Calculated properties

At the MACE-MPA-0 (machine-learned potential) level, RhTa3 (space group No. 225) shows a unit cell volume (Z = 4) of 271.5 Å³. At the r2SCAN+rVV10 level, PbCaSr2S4 (space group No. 10) shows a unit cell volume of 207.8 Å³, a number of atoms in the cell of 8 and a volume per atom of 25.98 Å³. According to r2SCAN, Fe5VS8 (space group No. 6) has a unit cell volume (Z = 1) of 217.0 Å³ and a volume per atom of 15.50 Å³. At the SevenNet-l3i5 (machine-learned potential) level, AgCoMo2 (space group No. 25) shows a unit cell volume (4 atoms) of 59.91 Å³ and a volume per atom of 14.98 Å³. At the PBEsol level, Ni8Ge (space group No. 139) shows a unit cell volume of 191.0 Å³ and a number of formula units Z of 2. According to PET-OMat-S+D3(BJ) (machine-learned potential), wurtzite H4NF has a unit cell volume of 120.5 Å³, a number of formula units Z of 2 and a volume per atom of 10.04 Å³. According to WC, rutile molybdenum dioxide has a unit cell volume of 67.42 Å³ and a number of formula units Z of 2. According to LAK, ZrAl2BaO6 (space group No. 123) has a unit cell volume (10 atoms) of 107.0 Å³. At the r2SCAN+rVV10 level, CuAgGe2Te4 (space group No. 42) shows a unit cell volume (32 atoms) of 911.7 Å³ and a volume per atom of 28.49 Å³. At the r2SCAN+rVV10 level, RbC6HO4Cl2·2H2O (space group P21/c) shows a unit cell volume (80 atoms) of 940.0 Å³. According to r2SCAN, AlPt2Ca2 (space group No. 15) has a unit cell volume of 426.4 Å³, a number of atoms in the cell of 20 and a volume per atom of 21.32 Å³. According to HSE06, VMo6Cr (space group Cmmm) has a unit cell volume of 233.8 Å³ and a number of atoms in the cell of 16. According to rigid-ion Morse (force field), Sn2ZrBa3O9 (space group No. 123) has a unit cell volume (Z = 1) of 214.6 Å³. At the r2SCAN level, Gd8PbO13 (space group No. 12) shows a unit cell volume (132 atoms) of 1960 Å³. At the r2SCAN level, ordered Zn4As2.5P0.5 (space group No. 216) shows a unit cell volume (56 atoms) of 1132 Å³. At the PBEsol level, CrV2TiN4 (space group No. 160) shows a unit cell volume (hexagonal axes) of 207.4 Å³ and a number of formula units Z of 3.